Calculated properties

Compound	Space group	System	Theory	Remark	Result
CaCuP	P6₃/mmc, hexagonal	magnesium atom occupying a copper lattice site	hybrid DFT (HSE06)	-	(0/+) level relative to the valence band maximum 0.38 eV; (0/+) level's depth below the conduction band minimum 0.04 eV
monoclinic hafnium dioxide	P2₁/c, monoclinic	complex formed by a scandium atom occupying a hafnium lattice site and a fluorine interstitial	hybrid DFT (HSE06)	Sc_Hf–F_i(0) can rearrange into a lower defect; the host may rearrange around Sc_Hf–F_i(0); the host may rearrange around Sc_Hf–F_i(-1); Sc_Hf–F_i can rearrange into a lower defect	(-/0) level relative to the valence band maximum 1.26 eV; (-/0) level's depth below the conduction band minimum 4.43 eV
Ruddlesden-Popper distrontium titanate	I4/mmm, tetragonal	titanium interstitial	DD-RSH-CAM	-	(3+/4+) level relative to the valence band maximum 4.23 eV
SrMg₂Sb₂	P3̄m1, trigonal	missing antimony atom	r2SCAN+rVV10 with HSE06 band edges	further charges may be stable	(+/2+) level relative to the valence band maximum 0.07 eV; (+/2+) level's depth below the conduction band minimum 1.43 eV; (0/+) level relative to the valence band maximum 1.48 eV; (0/+) level's depth below the conduction band minimum 0.02 eV
alpha-aluminium oxide	-	hafnium atom occupying an aluminum lattice site	DD-RSH-CAM	further charges may be stable	(0/+) level relative to the valence band maximum 8.11 eV; (0/+) level's depth below the conduction band minimum 1.95 eV; (-/0) level relative to the valence band maximum 8.82 eV; (-/0) level's depth below the conduction band minimum 1.23 eV; (3-/-) level relative to the valence band maximum 9.34 eV; (3-/-) level's depth below the conduction band minimum 0.71 eV
Sr₂CaBN₃	P4/mmm, tetragonal	neodymium atom occupying a calcium lattice site	hybrid DFT (HSE06)	4f levels left out	(0/+) level relative to the valence band maximum 1.70 eV; (0/+) level's depth below the conduction band minimum 0.00 eV
ordered Sr₀.₂Ca₀.₈O	C2/m, monoclinic	chlorine atom occupying an oxygen lattice site, Wyckoff position 2c at (0, 0, 0.5)	hybrid DFT (HSE06)	further charges may be stable	(0/+) level relative to the valence band maximum 5.13 eV; (0/+) level's depth below the conduction band minimum 0.03 eV
sphalerite zinc telluride	-	zinc divacancy	DFT (r2SCAN)	v_Zn–v_Zn can rearrange into a lower defect	(3-/2-) level relative to the valence band maximum 0.71 eV; (4-/3-) level relative to the valence band maximum 1.45 eV